## HfSrTe3 (C2/m)
r2SCAN+rVV10 results
highest phonon frequency: 181 cm-1
highest longitudinal phonon frequency at gamma: 181 cm-1
mean phonon frequency: 102 cm-1
Debye temperature of the mean phonon frequency: 195 K
widest phonon gap: 0 cm-1
zero point energy: 18.9 meV/atom

## Sc3N2 (P-3m1)
DFT (r2SCAN) results
highest phonon frequency: 564 cm-1
mean phonon frequency: 343 cm-1
Debye temperature of the mean phonon frequency: 658 K
widest phonon gap: 39 cm-1
zero point energy: 63.8 meV/atom
isochoric specific heat at 298 K: 0.604 J/(g K)

## Cs3TaSe4 (Pnma)
r2SCAN+rVV10 results
highest phonon frequency: 297 cm-1
highest longitudinal phonon frequency at gamma: 297 cm-1
mean phonon frequency: 103 cm-1
Debye temperature of the mean phonon frequency: 198 K
widest phonon gap: 143 cm-1
zero point energy: 19.2 meV/atom

## LaRbF4 (Pnma)
DFT (r2SCAN) results
highest phonon frequency: 411 cm-1
highest longitudinal phonon frequency at gamma: 411 cm-1
mean phonon frequency: 203 cm-1
Debye temperature of the mean phonon frequency: 389 K
widest phonon gap: 0 cm-1
zero point energy: 37.7 meV/atom

## epsilon-SnCu3 (Cmcm)
DFT (r2SCAN) results
highest phonon frequency: 220 cm-1
mean phonon frequency: 132 cm-1
Debye temperature of the mean phonon frequency: 254 K
widest phonon gap: 0 cm-1
zero point energy: 24.6 meV/atom
isochoric specific heat at 298 K: 0.311 J/(g K)

## CrGaCoO4 (P4_122)
r2SCAN+U results
highest phonon frequency: 693 cm-1
mean phonon frequency: 386 cm-1
Debye temperature of the mean phonon frequency: 741 K
widest phonon gap: 0 cm-1
zero point energy: 71.9 meV/atom
isochoric specific heat at 298 K: 0.528 J/(g K)

## Ta2Zn3O8 (C2/c)
DFT (r2SCAN) results
highest phonon frequency: 831 cm-1
mean phonon frequency: 355 cm-1
Debye temperature of the mean phonon frequency: 681 K
widest phonon gap: 0 cm-1
zero point energy: 66.0 meV/atom
isochoric specific heat at 298 K: 0.361 J/(g K)

## FeGe2 (I4/mcm)
DFT (r2SCAN) results
highest phonon frequency: 300 cm-1
mean phonon frequency: 175 cm-1
Debye temperature of the mean phonon frequency: 335 K
widest phonon gap: 0 cm-1
zero point energy: 32.5 meV/atom
isochoric specific heat at 298 K: 0.349 J/(g K)

## VCuF6 (I4/mmm)
DFT (r2SCAN) results
remark: has imaginary modes; may be too low, without LO-TO splitting
highest phonon frequency: 727 cm-1

## NiTm2BaO5 (Immm)
r2SCAN+U results
highest phonon frequency: 832 cm-1
highest longitudinal phonon frequency at gamma: 832 cm-1
mean phonon frequency: 283 cm-1
Debye temperature of the mean phonon frequency: 544 K
widest phonon gap: 158 cm-1
zero point energy: 52.7 meV/atom

## HgCs2F4 (I4/mmm)
DFT (r2SCAN) results
highest phonon frequency: 425 cm-1
highest longitudinal phonon frequency at gamma: 383 cm-1
mean phonon frequency: 132 cm-1
Debye temperature of the mean phonon frequency: 252 K
widest phonon gap: 0 cm-1
zero point energy: 24.5 meV/atom

## LiNaSe (Pnma)
DFT (r2SCAN) results
highest phonon frequency: 386 cm-1
highest longitudinal phonon frequency at gamma: 381 cm-1
mean phonon frequency: 196 cm-1
Debye temperature of the mean phonon frequency: 375 K
widest phonon gap: 72 cm-1
zero point energy: 36.4 meV/atom

## hydroxylborite (Mg3BO6H3)
DFT (r2SCAN) results
highest phonon frequency: 3806 cm-1
highest longitudinal phonon frequency at gamma: 3806 cm-1
mean phonon frequency: 739 cm-1
Debye temperature of the mean phonon frequency: 1417 K
widest phonon gap: 2455 cm-1
zero point energy: 137.4 meV/atom

## SrGeS2 (Pmc2_1)
DFT (r2SCAN) results
highest phonon frequency: 380 cm-1
highest longitudinal phonon frequency at gamma: 380 cm-1
mean phonon frequency: 169 cm-1
Debye temperature of the mean phonon frequency: 325 K
widest phonon gap: 57 cm-1
zero point energy: 31.5 meV/atom

## MnCo2Se4 (Fd-3m)
DFT (r2SCAN) results
highest phonon frequency: 287 cm-1
highest longitudinal phonon frequency at gamma: 285 cm-1
mean phonon frequency: 192 cm-1
Debye temperature of the mean phonon frequency: 368 K
widest phonon gap: 0 cm-1
zero point energy: 35.7 meV/atom

## CaY2Se4 (Imma)
r2SCAN+rVV10 results
highest phonon frequency: 264 cm-1
highest longitudinal phonon frequency at gamma: 264 cm-1
mean phonon frequency: 144 cm-1
Debye temperature of the mean phonon frequency: 277 K
widest phonon gap: 0 cm-1
zero point energy: 26.8 meV/atom

## La2PtO4 (Cmce)
DFT (r2SCAN) results
highest phonon frequency: 607 cm-1
mean phonon frequency: 277 cm-1
Debye temperature of the mean phonon frequency: 531 K
widest phonon gap: 0 cm-1
zero point energy: 51.5 meV/atom
isochoric specific heat at 298 K: 0.273 J/(g K)

## CsRb3Se2 (Pmc21)
r2SCAN+rVV10 results
highest phonon frequency: 152 cm-1
highest longitudinal phonon frequency at gamma: 152 cm-1
mean phonon frequency: 74 cm-1
Debye temperature of the mean phonon frequency: 142 K
widest phonon gap: 0 cm-1
zero point energy: 13.8 meV/atom

## CoF2 (P4_2/mnm)
r2SCAN+U results
highest phonon frequency: 528 cm-1
highest longitudinal phonon frequency at gamma: 523 cm-1
mean phonon frequency: 270 cm-1
Debye temperature of the mean phonon frequency: 518 K
widest phonon gap: 0 cm-1
zero point energy: 50.2 meV/atom
experiment: Debye temperature 422.5 K (rutile, 298 K, from elastic constants, from Hill average sound velocities at room temperature, ultrasonic pulse)

## CuK2Cl3 (Pnma)
r2SCAN+rVV10 results
highest phonon frequency: 245 cm-1
highest longitudinal phonon frequency at gamma: 245 cm-1
mean phonon frequency: 132 cm-1
Debye temperature of the mean phonon frequency: 254 K
widest phonon gap: 0 cm-1
zero point energy: 24.6 meV/atom

## MnZn2SbO6 (P1)
r2SCAN+U results
highest phonon frequency: 727 cm-1
highest longitudinal phonon frequency at gamma: 723 cm-1
mean phonon frequency: 355 cm-1
Debye temperature of the mean phonon frequency: 681 K
widest phonon gap: 11 cm-1
zero point energy: 66.0 meV/atom

## CuMg2Ba2P3 (P6_3/mmc)
DFT (r2SCAN) results
highest phonon frequency: 369 cm-1
mean phonon frequency: 183 cm-1
Debye temperature of the mean phonon frequency: 352 K
widest phonon gap: 0 cm-1
zero point energy: 34.1 meV/atom
isochoric specific heat at 298 K: 0.385 J/(g K)

## 4H-NbSe2 (P-6m2)
r2SCAN+rVV10 results
highest phonon frequency: 301 cm-1
mean phonon frequency: 177 cm-1
Debye temperature of the mean phonon frequency: 339 K
widest phonon gap: 0 cm-1
zero point energy: 32.9 meV/atom
isochoric specific heat at 298 K: 0.279 J/(g K)
experiment: NbSe2 (P63/mmc): Debye temperature 210 K

## BaSrZn2O2Se2 (P3m1)
DFT (r2SCAN) results
highest phonon frequency: 600 cm-1
highest longitudinal phonon frequency at gamma: 600 cm-1
mean phonon frequency: 193 cm-1
Debye temperature of the mean phonon frequency: 370 K
widest phonon gap: 124 cm-1
zero point energy: 35.8 meV/atom